DFT results

[DFT (r2SCAN)] ZnY₂ScC (P4/mmm): unit-cell volume = 107.6 Å³, number of formula units Z = 1
[DFT-PBEsol] cubic BaTiO3 (Pm-3m): unit cell volume (5 atoms) = 62.57 Å³
[DFT (r2SCAN)] CaHfMoH₆ (F4̄3m): unit cell volume (Z = 4) = 330.8 Å³
[r2SCAN+rVV10] NaPb₁₄GdS₁₆ (I4/mmm): cell volume (64 atoms) = 1659 Å³